Task: estimate the r²SCAN+D4 result for EuLiPSe4 (Ama2, orthorhombic).
Answer: cell volume V (Z = 4) 709.8 Å³

Task: estimate the r2SCAN result for CsBI4 (Pnma, orthorhombic).
Answer: cell volume V 1054 Å³ and number of atoms in the cell 24

Q: What does BLYP give for ZnBeSi2Sb2P2 (C2, monoclinic)?
A: The cell volume V (16 atoms) is 371.3 Å³.

Task: estimate the optPBE-vdW result for SnGa2ZnN4 (Pmm2, orthorhombic).
Answer: cell volume V (8 atoms) 104.0 Å³ and volume per atom 13.00 Å³

Q: What does MACE-MPA-0 (machine-learned potential) give for Ru2ZrHfSb2 (P-4m2, tetragonal)?
A: The cell volume V is 126.6 Å³ and the number of atoms in the cell is 6.

Q: What does PBEsol give for PbSb2O6-type SrSb2O6 (P-31m)?
A: The cell volume V (9 atoms) is 131.1 Å³ and the volume per atom is 14.56 Å³.

Q: What does r2SCAN give for Ga3PAs2 (I-4m2)?
A: The cell volume V (12 atoms) is 262.5 Å³ and the volume per atom is 21.87 Å³.

Task: estimate the EAM (force field) result for Ag6AuPd (P4/mmm, tetragonal).
Answer: cell volume V (Z = 1) 132.7 Å³

Q: What does PET-OMat-S (machine-learned potential) give for Sn6Mn (Cmcm, orthorhombic)?
A: The cell volume V (Z = 4) is 721.6 Å³ and the volume per atom is 25.77 Å³.

Task: estimate the PBE+D3(BJ) result for orthorhombic SiS2 (Ibam, orthorhombic).
Answer: cell volume V 284.0 Å³, number of atoms in the cell 12 and volume per atom 23.67 Å³

Task: estimate the SevenNet-0 (machine-learned potential) result for CrCuBaTeS2 (P21/m, monoclinic).
Answer: cell volume V 287.5 Å³ and number of atoms in the cell 12

Task: estimate the r2SCAN result for Ca2AsSe (R-3m, rhombohedral).
Answer: cell volume V (hexagonal axes) 317.6 Å³ and number of formula units Z 3

Task: estimate the r2SCAN result for Ni4O5 (I4/m, tetragonal).
Answer: cell volume V 171.0 Å³ and number of atoms in the cell 18

Q: What does HSE06 give for Pt5Pd3Cr2 (Pm, monoclinic) (remark: not the ground state; doubtful: the cell isn't fully relaxed)?
A: The cell volume V is 150.5 Å³, the number of formula units Z is 1 and the volume per atom is 15.05 Å³.

Task: estimate the r2SCAN result for Mo3Nb (P4/mmm, tetragonal).
Answer: cell volume V (4 atoms) 64.69 Å³

Task: estimate the PET-OMAD-S+D3(BJ) (machine-learned potential) result for 3R-WS2.
Answer: cell volume V (hexagonal axes) 148.2 Å³ and number of formula units Z 3

Q: What does r2SCAN give for BiYMg2O6 (R3, rhombohedral)?
A: The cell volume V (hexagonal axes) is 365.7 Å³ and the number of formula units Z is 3.

Q: What does rev-vdW-DF2 give for PdYSi (P63/mmc, hexagonal)?
A: The cell volume V (6 atoms) is 116.1 Å³.

Task: estimate the PBE+D3(BJ) result for tetradymite-type Sb2SeTe2.
Answer: cell volume V (hexagonal axes, 15 atoms) 445.2 Å³

Q: What does r2SCAN give for SnBaN2 (R-3m, rhombohedral)?
A: The cell volume V (hexagonal axes) is 191.0 Å³, the number of atoms in the cell is 12 and the volume per atom is 15.92 Å³.

Task: estimate the r2SCAN result for TiTl2O3 (Pnma, orthorhombic).
Answer: cell volume V (Z = 4) 464.2 Å³

Q: What does HSE06 give for SnPt3O8 (R-3m, rhombohedral)?
A: The cell volume V (hexagonal axes, 36 atoms) is 502.9 Å³.

Task: estimate the PBEsol+D3 result for HgCsF (P4/nmm, tetragonal).
Answer: cell volume V (6 atoms) 150.7 Å³

Q: What does PBEsol give for Zn3Cd2MgO6 (P31m, trigonal)?
A: The cell volume V (12 atoms) is 157.3 Å³.

Task: estimate the r2SCAN result for MoTi2N3 (Immm, orthorhombic).
Answer: cell volume V (12 atoms) 116.5 Å³

Task: estimate the SevenNet-l3i5 (machine-learned potential) result for Ge-I.
Answer: cell volume V (8 atoms) 190.1 Å³ and volume per atom 23.76 Å³

Task: estimate the PBEsol result for SnGe (P-3m1).
Answer: cell volume V (4 atoms) 114.9 Å³ and volume per atom 28.72 Å³

Task: estimate the HSE06 result for LuLaH2O2S2 (Pm, monoclinic).
Answer: cell volume V 132.7 Å³ and number of formula units Z 1

Task: estimate the PBE result for Rh4ZnMgO8 (F-43m, cubic).
Answer: cell volume V (56 atoms) 640.6 Å³

Task: estimate the MACE-MPA-0 (machine-learned potential) result for rhombohedral BiFeO3 (R3c).
Answer: cell volume V (hexagonal axes) 394.0 Å³, number of atoms in the cell 30 and volume per atom 13.13 Å³

Q: What does HSE06 give for AcAs (Fm-3m)?
A: The cell volume V is 265.8 Å³ and the number of atoms in the cell is 8.

Task: estimate the r2SCAN result for La2Mg2Sb2P (I4/mmm, tetragonal).
Answer: cell volume V (Z = 2) 391.9 Å³